DFT results

Compound	Space group	System	Theory	Remark	Result	measured
RbSn₂MoF₈	#2	-	r²SCAN+U	-	Mo 4d orbital occupancy per atom 3.8; centre of gravity of the occupied Mo 4d states with respect to the top of the valence band -2.57 eV; F 2p orbital occupancy per atom 5.6; centre of gravity of the occupied F 2p states with respect to the top of the valence band -4.38 eV	-
rock-salt BaO	#225	F-for-O substitution	r²SCAN with HSE06 band edges	further charges may be stable	donor level (+1/0) above Ev 3.32 eV; donor level (+1/0) below Ec 0.00 eV	-
Mg₂IrBi	#123	-	DFT (r2SCAN)	-	imaginary part of the dielectric constant due to interband transitions at 3 eV 9.0; imaginary part of the dielectric constant due to interband transitions at 5 eV 7.8	-
CaNi₄O₈	#166	+1.5% biaxial strain in the (0001) plane, other dimensions held	DFT (r2SCAN)	-	max. atomic spin moment ms 1.692 μ_B; strain energy per atom 5.897 meV per atom; average in-plane stress (tensile positive) 5.193 GPa	-
CaPd₂Ga	#194	-	DFT (r2SCAN)	-	11 component of the elastic stiffness tensor in Voigt notation 143 GPa; 12 component of the elastic stiffness tensor in Voigt notation 72.8 GPa; 13 component of the elastic stiffness tensor in Voigt notation 36.2 GPa; 33 component of the elastic stiffness tensor in Voigt notation 71.3 GPa; 44 component of the elastic stiffness tensor in Voigt notation 28.7 GPa	-
RhPd₂Pt₆	#12	-	DFT (r2SCAN)	-	TC 377 K; T_MFA 618 K; Weiss temperature 504 K; bandwidth of spin-wave excitations 832 meV	-
MgSO₄	#12	-	r²SCAN+rVV10	-	crystal density 3.05 g/cc; signed distance to the hull of all other phases (positive above) 23 meV per atom; cohesive energy 4.87 eV atom⁻¹	MgSO4 (Cmcm): density 2.93 g/cm³; MgSO4 (phase not stated): cohesive energy 2708.1 kJ/mol, or 4.6779 eV per atom (298.15 K, atomisation enthalpy at 298 K)
Ba₂GeP₂	#14	O-for-P substitution, site 4e at 0.24 0.6 0.66, in the growth that favours it most	r²SCAN+rVV10 with HSE06 band edges	-	defect formation energy with EF halfway between the VBM and CBM 1.55 eV	-
KPdF₆	#166	-	DFT (r2SCAN)	-	real part of the relative permittivity at 633 nm 1.4; imaginary part of the relative permittivity at 633 nm 1.7	-
BaCeCuSe3	Cmcm	-	hybrid DFT (HSE06)	-	calculated Eg^dir 2.24 eV	-
MgFeBr₄	#12	-	r²SCAN+U+rVV10	-	EFG Vzz (Mg) 0.113 ×10²¹ V/m²; Mg quadrupolar asymmetry parameter ηQ 0.01; magnitude of e²qQ/h at the Mg site 0.542 MHz; highest-frequency Mg NQR line 0.163 MHz; EFG Vzz (Fe) 20.3 ×10²¹ V/m²; Fe quadrupolar asymmetry parameter ηQ 0.07	-
Ag₂GaBS₄	#82	temperature: 600, bands: hse06, carriers: electrons, doping: 19	phonons at Γ and the response to a field (r²SCAN)	-	AMSET input static dielectric constant ε0 9.4; effective polar-optical-phonon (POP) energy 35 meV	-